Calculated properties

Cs2Mg4In2P3 (I4/mmm); r²SCAN+rVV10; photon-energy span of the optically clear window above the lowest-lying plasmon mode: 0.76 eV; hyperbolic bandwidth: 1.82 eV; CIELAB chroma: 38; lightness index L*: 59; colour coordinate a*: 28; b* value: 25
Au2Cl2O4Sr3 (I4/mmm, no. 139); DFT (r2SCAN); photon-energy span of the optically clear window above the lowest-lying plasmon mode: 0.12 eV; hyperbolic bandwidth: 1.43 eV; CIELAB chroma: 8; lightness index L*: 43; colour coordinate a*: -5; b* value: -5
PbMo2O6 (P4/mmm); DFT (r2SCAN); photon-energy span of the optically clear window above the lowest-lying plasmon mode: 1.03 eV; hyperbolic bandwidth: 0.45 eV; CIELAB chroma: 21; lightness index L*: 43; colour coordinate a*: 21; b* value: -3
Li18Cu5Cl15 (Amm2); DFT (r2SCAN); photon-energy span of the optically clear window above the lowest-lying plasmon mode: 0.00 eV; hyperbolic bandwidth: 1.31 eV; CIELAB chroma: 25; lightness index L*: 50; colour coordinate a*: 5; b* value: 25
Ba2MgOsO6 (Fm-3m); DFT (r2SCAN); photon-energy span of the optically clear window above the lowest-lying plasmon mode: 1.54 eV; hyperbolic bandwidth: 0.00 eV; CIELAB chroma: 11; lightness index L*: 52; colour coordinate a*: 0.00; b* value: -11
TeTl (Pm-3m, no. 221); r²SCAN+rVV10; photon-energy span of the optically clear window above the lowest-lying plasmon mode: 0.42 eV; hyperbolic bandwidth: 0.00 eV; CIELAB chroma: 55; lightness index L*: 72; colour coordinate a*: 43; b* value: 35
AsBa (Fm-3m, no. 225); r²SCAN+rVV10; photon-energy span of the optically clear window above the lowest-lying plasmon mode: 0.14 eV; hyperbolic bandwidth: 0.00 eV; CIELAB chroma: 11; lightness index L*: 35; colour coordinate a*: -3; b* value: -10
B2KPt2 (Cmcm, no. 63); DFT (r2SCAN); photon-energy span of the optically clear window above the lowest-lying plasmon mode: 1.25 eV; hyperbolic bandwidth: 0.84 eV; CIELAB chroma: 10; lightness index L*: 51; colour coordinate a*: -1; b* value: -10
HgNa3 (Fm-3m, no. 225); DFT (r2SCAN); photon-energy span of the optically clear window above the lowest-lying plasmon mode: 0.00 eV; hyperbolic bandwidth: 0.00 eV; CIELAB chroma: 5; lightness index L*: 93; colour coordinate a*: -2; b* value: 5
CaCu2NaO4 (Amm2, no. 38); r²SCAN+rVV10; photon-energy span of the optically clear window above the lowest-lying plasmon mode: 0.00 eV; hyperbolic bandwidth: 1.69 eV; CIELAB chroma: 13; lightness index L*: 52; colour coordinate a*: 9; b* value: -9
LiSb (P4/mmm, no. 123); DFT (r2SCAN); photon-energy span of the optically clear window above the lowest-lying plasmon mode: 0.00 eV; hyperbolic bandwidth: 1.66 eV; CIELAB chroma: 3; lightness index L*: 86; colour coordinate a*: -3; b* value: 2
AuGaLi2 (F-43m, no. 216); DFT (r2SCAN); photon-energy span of the optically clear window above the lowest-lying plasmon mode: 0.00 eV; hyperbolic bandwidth: 0.00 eV; CIELAB chroma: 9; lightness index L*: 95; colour coordinate a*: -3; b* value: 9
LiSrPo3 (C2221); r²SCAN+rVV10; photon-energy span of the optically clear window above the lowest-lying plasmon mode: 0.00 eV; hyperbolic bandwidth: 1.77 eV; CIELAB chroma: 19; lightness index L*: 86; colour coordinate a*: -8; b* value: 18
AgAl4Pd (P4/mmm, no. 123); DFT (r2SCAN); photon-energy span of the optically clear window above the lowest-lying plasmon mode: 0.00 eV; hyperbolic bandwidth: 0.00 eV; CIELAB chroma: 33; lightness index L*: 77; colour coordinate a*: 30; b* value: 14
Bi3Ca4Sb (Pm-3m, no. 221); DFT (r2SCAN); photon-energy span of the optically clear window above the lowest-lying plasmon mode: 0.00 eV; hyperbolic bandwidth: 0.00 eV; lowest principal plasma energy: 3.64 eV
RbNi3Se4 (P6/mmm); DFT (r2SCAN); photon-energy span of the optically clear window above the lowest-lying plasmon mode: 0.22 eV; hyperbolic bandwidth: 0.26 eV; CIELAB chroma: 10; lightness index L*: 64; colour coordinate a*: 10; b* value: 2
H2Li3 (R-3m, no. 166); DFT (r2SCAN); photon-energy span of the optically clear window above the lowest-lying plasmon mode: 0.69 eV; hyperbolic bandwidth: 1.01 eV; CIELAB chroma: 46; lightness index L*: 49; colour coordinate a*: 43; b* value: 18
CuAu-type BiNa; DFT (r2SCAN); photon-energy span of the optically clear window above the lowest-lying plasmon mode: 0.28 eV; hyperbolic bandwidth: 2.09 eV; CIELAB chroma: 1; lightness index L*: 88; colour coordinate a*: 0.00; b* value: -1
KTl2 (Fd-3m, no. 227); DFT (r2SCAN); photon-energy span of the optically clear window above the lowest-lying plasmon mode: 0.07 eV; hyperbolic bandwidth: 0.00 eV; CIELAB chroma: 2; lightness index L*: 95; colour coordinate a*: -1; b* value: 1
Ca2BrF2 (P4mm); DFT (r2SCAN); photon-energy span of the optically clear window above the lowest-lying plasmon mode: 4.38 eV; hyperbolic bandwidth: 0.93 eV; CIELAB chroma: 6; lightness index L*: 29; colour coordinate a*: -1; b* value: -5
BaCaNb2O6 (Imm2); DFT (r2SCAN); photon-energy span of the optically clear window above the lowest-lying plasmon mode: 0.48 eV; hyperbolic bandwidth: 0.00 eV; CIELAB chroma: 56; lightness index L*: 38; colour coordinate a*: 53; b* value: 20
KBr2 (I4/mmm); r²SCAN+rVV10; photon-energy span of the optically clear window above the lowest-lying plasmon mode: 2.62 eV; hyperbolic bandwidth: 4.06 eV; CIELAB chroma: 0.00; lightness index L*: 67; colour coordinate a*: 0.00; b* value: 0.00
As4BaCu4Ra (C2/m, no. 12); DFT (r2SCAN); photon-energy span of the optically clear window above the lowest-lying plasmon mode: 0.00 eV; hyperbolic bandwidth: 0.17 eV; CIELAB chroma: 5; lightness index L*: 58; colour coordinate a*: 4; b* value: -2
GeK3NiSr (P4/nmm, no. 129); DFT (r2SCAN); photon-energy span of the optically clear window above the lowest-lying plasmon mode: 0.00 eV; hyperbolic bandwidth: 0.00 eV; CIELAB chroma: 19; lightness index L*: 79; colour coordinate a*: -2; b* value: 19
TaNbO4 (Cmmm); r²SCAN+rVV10; photon-energy span of the optically clear window above the lowest-lying plasmon mode: 0.87 eV; hyperbolic bandwidth: 1.59 eV; CIELAB chroma: 2; lightness index L*: 66; colour coordinate a*: 1; b* value: 1
Sc2NF2 (P-3m1); r²SCAN+rVV10; photon-energy span of the optically clear window above the lowest-lying plasmon mode: 0.11 eV; hyperbolic bandwidth: 1.80 eV; CIELAB chroma: 32; lightness index L*: 61; colour coordinate a*: 31; b* value: 7
IInLi (I4/mmm, no. 139); r²SCAN+rVV10; photon-energy span of the optically clear window above the lowest-lying plasmon mode: 0.00 eV; hyperbolic bandwidth: 1.15 eV; CIELAB chroma: 1; lightness index L*: 82; colour coordinate a*: 1; b* value: 0.00
Au3CaP2 (P63/mmc, no. 194); r²SCAN+rVV10; photon-energy span of the optically clear window above the lowest-lying plasmon mode: 0.00 eV; hyperbolic bandwidth: 0.37 eV; CIELAB chroma: 13; lightness index L*: 62; colour coordinate a*: -8; b* value: -11
Cl6Hg4Ta (Ama2, no. 40); r²SCAN+rVV10; photon-energy span of the optically clear window above the lowest-lying plasmon mode: 0.00 eV; hyperbolic bandwidth: 1.78 eV; CIELAB chroma: 11; lightness index L*: 57; colour coordinate a*: 11; b* value: 3
BrTe2Tl2 (I4/mmm, no. 139); r²SCAN+rVV10; photon-energy span of the optically clear window above the lowest-lying plasmon mode: 0.04 eV; hyperbolic bandwidth: 2.11 eV; CIELAB chroma: 48; lightness index L*: 79; colour coordinate a*: 0.00; b* value: 48
Ag4ISr3 (R-3m, no. 166); r²SCAN+rVV10; photon-energy span of the optically clear window above the lowest-lying plasmon mode: 0.00 eV; hyperbolic bandwidth: 0.48 eV; CIELAB chroma: 7; lightness index L*: 80; colour coordinate a*: 0.00; b* value: 7
Ag2Nb3S6Te (Amm2, no. 38); DFT (r2SCAN); photon-energy span of the optically clear window above the lowest-lying plasmon mode: 0.11 eV; hyperbolic bandwidth: 0.06 eV; CIELAB chroma: 5; lightness index L*: 68; colour coordinate a*: 2; b* value: -5